Computed values

PdTeI (P42/mmc) by DFT (r2SCAN) => a-axis resistivity at 300 K 350 micro-ohm cm, c-axis resistivity at 300 K 26 micro-ohm cm
LiN (#71) by DFT (r2SCAN) => a-axis resistivity at 300 K 10 micro-ohm cm, resistivity ρ_b at T = 300 K 60 micro-ohm cm, c-axis resistivity at 300 K 51 micro-ohm cm
Sr3ZnIn (#63) by DFT (r2SCAN) => a-axis resistivity at 300 K 79 micro-ohm cm, resistivity ρ_b at T = 300 K 62 micro-ohm cm, c-axis resistivity at 300 K 74 micro-ohm cm
ZrGeSb (#129) by DFT (r2SCAN) => a-axis resistivity at 300 K 17 micro-ohm cm, c-axis resistivity at 300 K 75 micro-ohm cm